Computed values

Q: What does PBEsol+DMFT give for MgNb2B6 (P6/mmm, #191)?
A: The max. long-lived d moment (PM state) is 0.047 μB, the max. instantaneous d moment is 1.677 μB and the ratio of the quasiparticle effective mass to the band mass is 1.053.

Task: estimate the PBEsol+DMFT result for VS3 (P-1) (+4.5% shear strain between [100] and [010]).
Answer: max. long-lived d moment (PM state) 1.012 μB, max. instantaneous d moment 1.927 μB and ratio of the quasiparticle effective mass to the band mass 3.335